DFT results

We ran DFT-HSE06 on the H interstitial in Cu2ZnSiS4 (Pc) and found that its transition level above valence band (+1/-1) is 1.30 eV and its transition level below conduction band (+1/-1) is 1.75 eV. When Si on N's site in Ca4(CN2)N2 (Pnma) (site 4c at 0.45 0.25 0.13) is calculated with r2SCAN with HSE06 band edges (remark: further charges may be stable), the transition level above valence band (0/-1) is 0.65 eV and the transition level below conduction band (0/-1) is 2.14 eV. We ran r2SCAN with HSE06 band edges on Al on Sn's site in Li2CdSnS4 (Pmn21) and found that its transition level above valence band (+1/0) is 0.80 eV, its transition level below conduction band (+1/0) is 2.26 eV, its transition level above valence band (0/-1) is 0.99 eV and its transition level below conduction band (0/-1) is 2.07 eV. When S on O's site in monoclinic HfO2 (P21/c) is calculated with DFT-HSE06 (remark: the host may rearrange around S_O(+6); S_O(+6) may not be converged), the transition level above valence band (+6/+4) is 1.02 eV and the transition level below conduction band (+6/+4) is 4.67 eV.